| Compound | Space group | System | Theory | Electron work function [eV] |
|---|---|---|---|---|
| CaPtP | P63/mmc | (10-13) surface | r²SCAN+rVV10 | 3.48 |
| LaNiRhSbP | P4/nmm | (001) surface, ending in Sb over 2 Ni | r²SCAN | 4.53 |
| (1 1 0) α-zirconium monosilicide surface | - | - | r²SCAN | 3.67 |
| (0 1 0) La4Au3Ge surface | Pmm2 | La2AuGe-terminated, with La2Au2 beneath | r²SCAN | 2.92 |